We ran MACE-MPA-0 (machine-learned potential) on NbO$_{8}$Sc$_{2}$Ta (Pnc2, #30) and found that its unit cell volume (24 atoms) is 285.3 Å³.
We ran HSE06 on Ba$_{3}$O$_{4}$Zn (R$\bar{3}$c, #167) and found that its unit cell volume (hexagonal axes, 48 atoms) is 893.0 Å³.
We ran r2SCAN+SOC on B13Ge2 (R-3m) and found that its unit cell volume (hexagonal axes) is 419.4 Å³ and its number of atoms in the cell is 45.
When Li$_{2}$Mo$_{6}$S$_{2}$Se$_{6}$Sr (P1, #1) is calculated with r2SCAN+rVV10, the unit cell volume is 331.3 Å³ and the number of formula units Z is 1.
We ran PBEsol on Ti2Co (I4/mcm) and found that its unit cell volume is 172.1 Å³, its number of atoms in the cell is 12 and its volume per atom is 14.34 Å³.
We ran LDA on rhombohedral graphite (C) (R$\bar{3}$m, #166) and found that its unit cell volume (hexagonal axes, 6 atoms) is 51.52 Å³ and its volume per atom is 8.587 Å³.
When C$_{6}$HI$_{2}$N$_{3}$O$_{6}$ (C2, #5) is calculated with r2SCAN+rVV10, the unit cell volume (Z = 2) is 532.0 Å³.
We ran r2SCAN on AlBa$_{2}$O$_{6}$Ta (R$\bar{3}$m, #166) and found that its unit cell volume (hexagonal axes) is 807.0 Å³ and its number of formula units Z is 6.